First-principles data

* V5WAl2 (space group Pbam): r²SCAN plasma frequency 2.55 eV, rms Fermi velocity 2.22 ×10⁵ m/s, resistivity times mean free path 18.4 ×10⁻¹⁶ Ω m², lowest plasma frequency 2.46 eV, highest plasma frequency 2.64 eV, resistivity times mean free path along best axis 17.8 ×10⁻¹⁶ Ω m²
* LaCu5Ag (space group Pnma): r²SCAN plasma frequency 3.35 eV, rms Fermi velocity 3.83 ×10⁵ m/s, resistivity times mean free path 18.5 ×10⁻¹⁶ Ω m², lowest plasma frequency 3.00 eV, highest plasma frequency 3.79 eV, resistivity times mean free path along best axis 15.0 ×10⁻¹⁶ Ω m²
* Ca4InGe3 (space group Pmm2): r²SCAN plasma frequency 2.51 eV, rms Fermi velocity 5.64 ×10⁵ m/s, resistivity times mean free path 46.1 ×10⁻¹⁶ Ω m², lowest plasma frequency 0.71 eV, highest plasma frequency 3.59 eV, resistivity times mean free path along best axis 23.0 ×10⁻¹⁶ Ω m²
* dhcp Gd (space group P63/mmc): r²SCAN plasma frequency 2.54 eV, rms Fermi velocity 3.74 ×10⁵ m/s, resistivity times mean free path 28.9 ×10⁻¹⁶ Ω m², lowest plasma frequency 0.56 eV, highest plasma frequency 3.09 eV, resistivity times mean free path along best axis 19.7 ×10⁻¹⁶ Ω m²
* IrPd3B2 (space group C2/m): r²SCAN plasma frequency 4.04 eV, rms Fermi velocity 5.31 ×10⁵ m/s, resistivity times mean free path 16.7 ×10⁻¹⁶ Ω m², lowest plasma frequency 3.57 eV, highest plasma frequency 4.32 eV, resistivity times mean free path along best axis 14.8 ×10⁻¹⁶ Ω m²
* neodymium disulfide (NdS2) (space group P4/nmm): r²SCAN plasma frequency 5.08 eV, rms Fermi velocity 11.9 ×10⁵ m/s, resistivity times mean free path 22.6 ×10⁻¹⁶ Ω m², lowest plasma frequency 0.25 eV, highest plasma frequency 6.22 eV, resistivity times mean free path along best axis 15.1 ×10⁻¹⁶ Ω m²
* Y10Ge3Si3 (space group P-62m): r²SCAN plasma frequency 1.63 eV, rms Fermi velocity 2.23 ×10⁵ m/s, resistivity times mean free path 44.4 ×10⁻¹⁶ Ω m², lowest plasma frequency 1.62 eV, highest plasma frequency 1.64 eV, resistivity times mean free path along best axis 38.7 ×10⁻¹⁶ Ω m²
* Ba2AuZnSn2 (space group P-6m2): r²SCAN plasma frequency 2.98 eV, rms Fermi velocity 4.44 ×10⁵ m/s, resistivity times mean free path 33.0 ×10⁻¹⁶ Ω m², lowest plasma frequency 0.46 eV, highest plasma frequency 3.64 eV, resistivity times mean free path along best axis 22.7 ×10⁻¹⁶ Ω m²
* Y2VGa6 (space group P-3m1): r²SCAN plasma frequency 2.43 eV, rms Fermi velocity 3.50 ×10⁵ m/s, resistivity times mean free path 31.9 ×10⁻¹⁶ Ω m², lowest plasma frequency 2.37 eV, highest plasma frequency 2.47 eV, resistivity times mean free path along best axis 30.3 ×10⁻¹⁶ Ω m²
* LiTbGe (space group P-62m): r²SCAN plasma frequency 0.76 eV, rms Fermi velocity 3.68 ×10⁵ m/s, resistivity times mean free path 368 ×10⁻¹⁶ Ω m², lowest plasma frequency 0.50 eV, highest plasma frequency 1.10 eV, resistivity times mean free path along best axis 204 ×10⁻¹⁶ Ω m²
* NiCuZnAl (space group P4mm): r²SCAN plasma frequency 7.55 eV, rms Fermi velocity 9.07 ×10⁵ m/s, resistivity times mean free path 7.96 ×10⁻¹⁶ Ω m², lowest plasma frequency 7.53 eV, highest plasma frequency 7.61 eV, resistivity times mean free path along best axis 7.84 ×10⁻¹⁶ Ω m²
* BaMgRhGa2 (space group P4/mmm): r²SCAN plasma frequency 2.81 eV, rms Fermi velocity 3.63 ×10⁵ m/s, resistivity times mean free path 25.4 ×10⁻¹⁶ Ω m², lowest plasma frequency 2.55 eV, highest plasma frequency 2.93 eV, resistivity times mean free path along best axis 23.6 ×10⁻¹⁶ Ω m²
* Ti2PdZn5 (space group I4/mmm): r²SCAN plasma frequency 4.77 eV, rms Fermi velocity 6.02 ×10⁵ m/s, resistivity times mean free path 13.9 ×10⁻¹⁶ Ω m², lowest plasma frequency 3.13 eV, highest plasma frequency 5.41 eV, resistivity times mean free path along best axis 10.8 ×10⁻¹⁶ Ω m²
* beta-iron monoboride (space group Pnma): r²SCAN plasma frequency 3.17 eV, rms Fermi velocity 2.72 ×10⁵ m/s, resistivity times mean free path 14.7 ×10⁻¹⁶ Ω m², lowest plasma frequency 2.27 eV, highest plasma frequency 3.68 eV, resistivity times mean free path along best axis 11.5 ×10⁻¹⁶ Ω m²
* Zr6TiRh5 (space group Immm): r²SCAN plasma frequency 3.29 eV, rms Fermi velocity 3.05 ×10⁵ m/s, resistivity times mean free path 15.1 ×10⁻¹⁶ Ω m², lowest plasma frequency 2.92 eV, highest plasma frequency 3.73 eV, resistivity times mean free path along best axis 12.6 ×10⁻¹⁶ Ω m²
* Sc3Zr3RuTe2 (space group P-62m): r²SCAN plasma frequency 2.56 eV, rms Fermi velocity 3.57 ×10⁵ m/s, resistivity times mean free path 28.7 ×10⁻¹⁶ Ω m², lowest plasma frequency 1.35 eV, highest plasma frequency 4.01 eV, resistivity times mean free path along best axis 12.4 ×10⁻¹⁶ Ω m²
* CoNiCuGa (space group F-43m): r²SCAN plasma frequency 5.05 eV, rms Fermi velocity 5.36 ×10⁵ m/s, resistivity times mean free path 10.6 ×10⁻¹⁶ Ω m²
* MgTaRhIr (space group I-4m2): r²SCAN plasma frequency 4.64 eV, rms Fermi velocity 6.88 ×10⁵ m/s, resistivity times mean free path 15.9 ×10⁻¹⁶ Ω m², lowest plasma frequency 1.55 eV, highest plasma frequency 7.72 eV, resistivity times mean free path along best axis 5.87 ×10⁻¹⁶ Ω m²
* Ag2SnBi (space group Pbcm): r2SCAN+rVV10 plasma frequency 5.69 eV, rms Fermi velocity 9.08 ×10⁵ m/s, resistivity times mean free path 14.7 ×10⁻¹⁶ Ω m², lowest plasma frequency 5.40 eV, highest plasma frequency 6.07 eV, resistivity times mean free path along best axis 13.3 ×10⁻¹⁶ Ω m²
* YNi2Cu4 (space group I4/mmm): r²SCAN plasma frequency 4.17 eV, rms Fermi velocity 4.54 ×10⁵ m/s, resistivity times mean free path 13.3 ×10⁻¹⁶ Ω m², lowest plasma frequency 3.18 eV, highest plasma frequency 4.59 eV, resistivity times mean free path along best axis 11.0 ×10⁻¹⁶ Ω m²
* HfZrAg3 (space group P4/nmm): r²SCAN plasma frequency 3.05 eV, rms Fermi velocity 4.94 ×10⁵ m/s, resistivity times mean free path 26.9 ×10⁻¹⁶ Ω m², lowest plasma frequency 1.92 eV, highest plasma frequency 3.48 eV, resistivity times mean free path along best axis 20.5 ×10⁻¹⁶ Ω m²
* FeCoRh6 (space group P4/mmm): r²SCAN plasma frequency 5.88 eV, rms Fermi velocity 4.70 ×10⁵ m/s, resistivity times mean free path 7.40 ×10⁻¹⁶ Ω m², lowest plasma frequency 5.60 eV, highest plasma frequency 6.02 eV, resistivity times mean free path along best axis 7.13 ×10⁻¹⁶ Ω m²
* ordered Ta0.5Nb0.5Sn2 (space group I4/mcm): r²SCAN plasma frequency 3.53 eV, rms Fermi velocity 5.07 ×10⁵ m/s, resistivity times mean free path 21.0 ×10⁻¹⁶ Ω m², lowest plasma frequency 3.46 eV, highest plasma frequency 3.57 eV, resistivity times mean free path along best axis 20.1 ×10⁻¹⁶ Ω m²
* LaCu6Ga6 (space group Immm): r²SCAN plasma frequency 5.32 eV, rms Fermi velocity 8.37 ×10⁵ m/s, resistivity times mean free path 15.1 ×10⁻¹⁶ Ω m², lowest plasma frequency 4.87 eV, highest plasma frequency 6.09 eV, resistivity times mean free path along best axis 11.5 ×10⁻¹⁶ Ω m²
* NiPd3Cu6 (space group P21/m): r²SCAN plasma frequency 4.47 eV, rms Fermi velocity 5.75 ×10⁵ m/s, resistivity times mean free path 15.0 ×10⁻¹⁶ Ω m², lowest plasma frequency 4.19 eV, highest plasma frequency 4.78 eV, resistivity times mean free path along best axis 13.9 ×10⁻¹⁶ Ω m²
* CuBrCl3 (space group P-1): r2SCAN+rVV10 plasma frequency 0.42 eV, rms Fermi velocity 1.61 ×10⁵ m/s, resistivity times mean free path 510 ×10⁻¹⁶ Ω m², lowest plasma frequency 0.05 eV, highest plasma frequency 0.64 eV, resistivity times mean free path along best axis 241 ×10⁻¹⁶ Ω m²
* Ti2Ni-type Mg2Pd: r²SCAN plasma frequency 4.29 eV, rms Fermi velocity 5.87 ×10⁵ m/s, resistivity times mean free path 17.2 ×10⁻¹⁶ Ω m²
* Y4Rh2InGe4 (space group C2/m): r²SCAN plasma frequency 2.39 eV, rms Fermi velocity 2.94 ×10⁵ m/s, resistivity times mean free path 27.6 ×10⁻¹⁶ Ω m², lowest plasma frequency 1.98 eV, highest plasma frequency 2.70 eV, resistivity times mean free path along best axis 22.6 ×10⁻¹⁶ Ω m²
* Sr2Au4Zn3Ga (space group P-4m2): r²SCAN plasma frequency 4.64 eV, rms Fermi velocity 6.71 ×10⁵ m/s, resistivity times mean free path 16.3 ×10⁻¹⁶ Ω m², lowest plasma frequency 3.47 eV, highest plasma frequency 5.12 eV, resistivity times mean free path along best axis 13.1 ×10⁻¹⁶ Ω m²
* Pd7InAs2Te2 (space group I4/mmm): r²SCAN plasma frequency 4.79 eV, rms Fermi velocity 7.81 ×10⁵ m/s, resistivity times mean free path 17.9 ×10⁻¹⁶ Ω m², lowest plasma frequency 2.00 eV, highest plasma frequency 5.70 eV, resistivity times mean free path along best axis 13.3 ×10⁻¹⁶ Ω m²
* Mo2RhIr5 (space group Amm2): r²SCAN plasma frequency 5.16 eV, rms Fermi velocity 5.01 ×10⁵ m/s, resistivity times mean free path 9.89 ×10⁻¹⁶ Ω m², lowest plasma frequency 4.90 eV, highest plasma frequency 5.41 eV, resistivity times mean free path along best axis 9.22 ×10⁻¹⁶ Ω m²
* MgFe6Sn6 (space group P6/mmm): r²SCAN plasma frequency 1.90 eV, rms Fermi velocity 3.38 ×10⁵ m/s, resistivity times mean free path 50.8 ×10⁻¹⁶ Ω m², lowest plasma frequency 1.69 eV, highest plasma frequency 1.99 eV, resistivity times mean free path along best axis 42.6 ×10⁻¹⁶ Ω m²